At the r2SCAN level, MnFe3 (P4/mmm) shows a total spin moment of 0.00 μB per formula unit. At the PBEsol level, TaWCo3Cu (R3m) shows a total magnetic moment per formula unit of 0.49 μB. At the PBE+U level, KGeVO4 (Pna21) (remark: another spin order may be lower) shows a total magnetic moment of 2.00 μB/formula unit. At the r2SCAN level, ZnAlPS (Pna21) shows a total magnetic moment per formula unit of 0.00 μB. At the PBE level, Co2Pt2Zn (Immm) shows a net moment per formula unit of 0.00 μB. According to r2SCAN, Mg3Hg (P63/mmc) has a total magnetic moment of 0.00 μB per formula unit. At the r2SCAN level, Co8Rh15WS32 (R-3m) (remark: the magnetic order is undecided) shows a total magnetization of 2.94 μB per formula unit. According to r2SCAN, Co3Ge (Fm-3m) has a magnetic moment of 4.4 μB per formula unit. At the r2SCAN+D4 level, Ga2SiS2 (P-3m1) shows a magnetic moment per formula unit of 0.00 μB. According to HSE06, Ba8Zr3Sb4O24 (I4/mmm) has a total magnetic moment per formula unit of 0.00 μB. According to r2SCAN, Mg2InSbSe2 (Imm2) has a total magnetic moment of 0.00 μB per formula unit. At the PBEsol level, HfCrNb2C4 (C2/m) (remark: another spin order may be lower) shows a magnetic moment of 1.78 μB per formula unit. At the r2SCAN+rVV10 level, lithium orthoniobate (P63mc) shows a net moment m per formula unit of 0.00 μ_B. At the PBE level, MgFeSe2 (Cm) (remark: another spin order may be lower) shows a total spin moment of 4.00 μB/formula unit. At the PBEsol level, MnTiVO4 (Cm) (remark: another spin order may be lower) shows a magnetic moment of 2.69 μB per formula unit. At the r2SCAN level, Ni3Fe3O8 (Imm2) shows a magnetic moment of 6.00 μB/formula unit. According to r2SCAN, stannite Ag2CoSnS4 (remark: another spin order may be lower) has a total magnetic moment per formula unit of 3.00 μB. According to PBEsol+SOC, neptunium disilicide (C2/c) has a magnetic moment of 0.00 μB/formula unit. According to HSE06, VAlO3 (P63/mmc) (remark: another spin order may be lower) has a net moment per formula unit of 2.0 μB. According to r2SCAN+U, Sr16RuV7O32 (C2/m) has a total spin moment of 0.00 μB per formula unit. At the r2SCAN level, Sc2ReSi2 (C2/m) shows a magnetic moment of 0.00 μB per formula unit. At the r2SCAN level, Cu2IrO4 (P2/m) shows a total spin moment per formula unit of 1.00 μB. According to revPBE, Fe3PtPdNi (Pmm2) (remark: another spin order may be lower) has a magnetic moment per formula unit of 9.95 μB. At the r2SCAN level, HfCoGe2 (Pbam) shows a net magnetic moment of 0.00 μB/formula unit. At the PBE level, Fe3Ni2In8 (I-42m) (remark: another spin order may be lower) shows a total magnetization of 2.13 μB per formula unit. At the r2SCAN level, Cu2HgS3 (Imm2) shows a magnetic moment per formula unit of 0.00 μB. At the r2SCAN level, Ta3CdP2S2 (P63/mmc) shows a total magnetization of 0.00 μB per formula unit. At the r2SCAN level, Zr6Ru7Ga16 (Fm-3m) shows a magnetic moment per formula unit of 0.00 μB. At the r2SCAN level, WAsSe (C2/m) shows a total magnetic moment of 0.00 μB per formula unit. At the r2SCAN level, Th2ZnSi3 (P-6m2) shows a magnetic moment per formula unit of 0.00 μB. At the r2SCAN+rVV10 level, Cd2TeSe (I-42d) shows a total magnetic moment of 0.00 μB/formula unit. According to HSE06, MgCdCoAs2O8 (P1) (remark: another spin order may be lower) has a total magnetic moment per formula unit of 3.00 μB.